According to r2SCAN, orthorhombic Ag₅GaAl₂ [Immm, no. 71] has an Ag–Al nearest-neighbor distance of 2.70 angstrom and a Ga–Al nearest-neighbor distance of 2.87 angstrom.

At the r2SCAN+rVV10 level, CuAu-ordered In₀.₅Ga₀.₅P [P4̄m2, no. 115] (temperature: 300) shows a r2SCAN Boltzmann-transport lattice thermal conductivity κl along the best-conducting direction at room temperature of 62.00 W/mK, an isotope-pure κph at room temperature, averaged over directions (BTE, r2SCAN) of 60.44 W/mK, a relative weight of four-phonon processes in the scattering of heat-conducting phonons at room temperature (r2SCAN Boltzmann transport) of 26.5 %, a phonon mean free path at 50% cumulative lattice thermal conductivity at room temperature (BTE, r2SCAN) of 446.9 nm, a κL along a at room temperature (BTE, r2SCAN) of 62.00 W/mK and a κph(300 K) parallel to b from the Peierls–Boltzmann equation at the r²SCAN level of 62.00 W/mK.

At the r2SCAN+rVV10 level, Pm3̄m KMnF₃(100) on top of C2/m Ga₂O₃(100) shows a W_sep of 1.26 J m⁻², a shortest nearest-neighbour distance across the interface of 2.02 angstrom and an interface dipole of -0.795 eV.

At the r2SCAN level, tetragonal LaCo₂B₂C [I4/mmm, no. 139] shows a B–C nearest-neighbor distance of 1.50 angstrom, a Co–B nearest-neighbor distance of 2.14 angstrom and a La–C nearest-neighbor distance of 2.62 angstrom.

At the r2SCAN level, VFeNiAl [F-43m] shows a Js of 0.49 T and a spin polarization of the density of states at the Fermi level of 100 %.

According to r2SCAN, Y4Ni2In5 [P2/m] has a nickel electric field gradient (Vzz) of 6.21 ×10²¹ V/m², a Ni quadrupolar asymmetry parameter ηQ of 0.28, an absolute value of the nuclear quadrupole coupling constant of nickel of 24.3 MHz and a maximum nickel nuclear quadrupole resonance (NQR) frequency of 12.3 MHz.

At the LDA level, tetragonal Pd₂Pt₃Ni₂ [I4mm, no. 107] shows a net magnetization of 0.25 Bohr magnetons per atom.

According to r2SCAN, cubic PbNpF₆ [Fm3̄m, no. 225] has a Js of 0.18 T.

According to r2SCAN, cubic Sc₁₂Fe₆Zn [Im3̄, no. 204] has a μ_Sc of -0.17 μ_B and a μ_Fe of 2.11 μ_B.

According to PBEsol, trigonal V₃NbAl₂N₂ [P3m1, no. 156] ((112̄0)-plane biaxial strain: +3%) has a density of electronic states g(E) within roughly 0.2 eV on either side of the Fermi level of 0.653 states/eV per atom, a strain energy of 25.84 meV/atom and an average in-plane stress (tensile positive) of 10.91 GPa.

At the r2SCAN level, stannite Cu₂CdGeSe₄ [I4̄2m, no. 121] shows a copper 3d occupation number per atom of 9.8, a centroid of the occupied Cu 3d PDOS (E_VBM = 0) of -1.90 eV, a cadmium 4d occupation number per atom of 10, a centroid of the occupied Cd 4d PDOS (E_VBM = 0) of -8.99 eV, a germanium 4s occupation number per atom of 1.4 and a centroid of the occupied Ge 4s PDOS (E_VBM = 0) of -10.09 eV.

At the r2SCAN+rVV10 level, rhombohedral CuPS₃ [R3̄, no. 148] shows a ⟨V_Bader⟩(Cu) of 11.1 Å^3, a ⟨V_Bader⟩(P) of 10.8 Å^3 and a ⟨V_Bader⟩(S) of 24.2 Å^3.

According to r2SCAN+rVV10, orthorhombic CaInSb [Cmcm, no. 63] has a 400–700 nm absorption cross section per volume of a sphere in water in the small-particle limit of 6.9 μm²/μm³ and a 700–1350 nm absorption cross section per volume of a sphere in water in the small-particle limit of 1.7 μm²/μm³.

At the PBEsol level, rhombohedral LiAl₂NbO₆ [R3, no. 146] shows an incompressibility of 165 GPa.

According to r2SCAN, monoclinic Hf₅MoC₄N₂ [C2/m, no. 12] (keeping the Hf₅ZrC₄N₂ lattice) has a mean nearest-neighbour distance of 2.268 angstrom and a Mo-site bond length averaged over the 6 nearest neighbours of 2.309 angstrom.

At the PBEsol level, spinel MgCr₂O₄ shows a shear modulus G of 57 GPa and a Young's modulus of 155 GPa.

At the r2SCAN+rVV10 level, cubic Sr₆Ge₂ON [Fm3̄m, no. 225] shows a single-crystal elastic constant C11 of 95.0 GPa, a single-crystal elastic constant C12 of 29.4 GPa and a single-crystal elastic constant C44 of 36.7 GPa.

According to r2SCAN+rVV10, monoclinic GaRhCl₆ [C2, no. 5] has an effective electron mass at 5° to the [101] direction of 1.8 m₀, an effective mass of electrons along the crystallographic b axis of 5.3 m₀ and an effective electron mass at 6° to the [101̄] direction of 23 m₀.

At the r2SCAN+rVV10 level, trigonal ordered W₀.₅Mo₀.₅Te₀.₅Se₁.₅ [P3m1, no. 156] shows a B/G ratio of 1.38, a longitudinal sound velocity vL of 3.42 km/s, a transverse sound velocity of 2.08 km/s, a vm of 2.30 km/s, a ΘD of 245 K and a κ_min of 0.54 W/mK.

According to HSE06, the neutral Si vacancy (V(Si)) (5-fold site) in orthorhombic ZrPd₂Si₂ [Cmc2₁, no. 36] (30 atoms per supercell, pure elements as reference) (remark: doubtful: it includes the strain energy of another functional's geometry) has an energy of formation of 2.22 eV.

At the HSE06 level, rhombohedral Y₄PdAu₂Zn [R3̄m, no. 166] (under uniaxial strain of +2% in the [112̄0] direction) shows a density of electronic states g(E) within roughly 0.2 eV on either side of the Fermi level of 0.447 states/eV per atom.

According to r2SCAN, tetragonal HfTiMoNi [P4mm, no. 99] has a (ρλ)_c of 16.05 10⁻¹⁶ Ω m².

At the LDA level, monoclinic SnTe₂ [P2₁/c, no. 14] shows a wavenumber of the lowest-lying optical phonon at the Brillouin zone centre (negative if imaginary) of 26.80 1/cm.

According to HSE06, mobile holes (h⁺) in cubic perovskite NdAlO₃ has a peak thermoelectric power factor per relaxation time at room temperature of 15 ×10¹⁰ W/(m K² s), a peak thermoelectric power factor per relaxation time at 600 K of 46 ×10¹⁰ W/(m K² s) and a peak thermoelectric power factor per relaxation time at 900 K of 77 ×10¹⁰ W/(m K² s).

At the r2SCAN level, tetragonal Ni₄RuAl₅ [P4/mmm, no. 123] shows an unscreened plasma energy of the conduction electrons of 5.44 eV, a smallest principal value of unscreened ħω_p of 4.15 eV, a lowest volume plasmon energy Ep of 19.96 eV, a −ε1/ε2 at 633 nm of 0.04, a solar absorptance of an opaque sample of 39 % and a visible light transmission (VLT) through a 10 nm film of 35 %.

At the HSE06 level, the (100) face of orthorhombic CaSc₂S₄ [Pnma, no. 62] (outermost layer Ca, subsurface S, from the bulk band edges) shows a VBM depth below vacuum of 5.44 eV.

At the r2SCAN level, orthorhombic Sc₂Zn₅Sn [Cmcm, no. 63] shows a ⟨V_Bader⟩(Sc) of 12.7 Å^3, a ⟨V_Bader⟩(Zn) of 17.2 Å^3 and a ⟨V_Bader⟩(Sn) of 31.0 Å^3.

According to r2SCAN, orthorhombic Sr₇LaPt₂ [Cmmm, no. 65] has an enthalpy of formation of -0.49 eV/atom.

At the r2SCAN+rVV10 level, orthorhombic Ca₂Au₂Bi [Cmmm, no. 65] shows a plasma frequency of 4.91 eV, an rms band velocity at the Fermi level of 9.84 ×10⁵ m/s, a resistivity–mean free path product (ρλ) of 21.5 ×10⁻¹⁶ Ω m², a plasma frequency along the direction where it is lowest of 3.82 eV, a maximum plasma energy ħω_p of 6.36 eV and a best-axis ρλ of 14.3 ×10⁻¹⁶ Ω m².

At the r2SCAN+rVV10 shifted to the HSE06 gap level, rhombohedral LaSAt [R3̄m, no. 166] shows an optical absorption edge at 1 μm⁻¹ (direct transitions only) of 3.70 eV, a calculated absorption threshold measured from the band-gap energy of 0.60 eV, an optical absorption edge at 10 μm⁻¹ (direct transitions only) of 3.90 eV, a direct absorption coefficient at 589 nm of 0.00 per μm and an ideal solar cell efficiency for a 0.5 μm thick absorber with direct absorption only of 0.5 %.

At the r2SCAN+rVV10 level, single-layer MoS₂ on a TiS₂ electrode shows a work of adhesion W_adh for rigid separation of 0.282 J m⁻², an interface distance d of 3.30 angstrom, a contact work function of 5.98 eV and a vacuum level change (sheet-covered minus bare surface) of -0.158 eV.

At the r2SCAN+rVV10 level, triclinic C₁₈H₁₈Eu₂N₂O₂₂ [P1̄, no. 2] shows a μ_Eu of 5.97 μ_B.